| formula | symmetry | system | method | result |
|---|---|---|---|---|
| K₄P₂S₆·4H₂O | P2₁/c | (001) surface plane, 2 H termination above SO and S | r²SCAN | filled surface states above valence top 0.11 eV; tensile surface stress averaged over directions 0.2 N/m |
| C₂₀H₂₄N₂O₁₄Rb₂ | P1̄ | (11̄1) surface plane, H (out of HO₂) termination above a half-occupied layer of H, HO, HO, 2 O (out of HO₂) and H | r²SCAN+rVV10 | filled surface states above valence top 0.20 eV; empty surface states below conduction bottom 0.13 eV; tensile surface stress averaged over directions 0.2 N/m |